DFT results

rhombohedral B4C; HSE; calculated least direct gap: 2.55 eV; calculated band gap with spin-orbit coupling: 2.53 eV; vs measured: band gap = 2.1 eV (rhombohedral, 298 K, listed as direct), band gap = 2.0 eV (icosahedral)
NaLiB2N2H10 (P-1); r²SCAN+rVV10; calculated least direct gap: 4.76 eV